Q: What does r2SCAN + spin-orbit coupling give for electrons in Ag2VO2(AsO4) (P-1)?
A: The thermoelectric power (TEP) at 600 K with doping of 1e+18 per cubic centimetre is -755 μV/K, the thermoelectric power (TEP) at 600 K with doping of 1e+19 per cubic centimetre is -556 μV/K, the thermoelectric power (TEP) at 600 K with doping of 1e+20 per cubic centimetre is -358 μV/K and the thermoelectric power (TEP) at 600 K with doping of 1e+21 per cubic centimetre is -155 μV/K.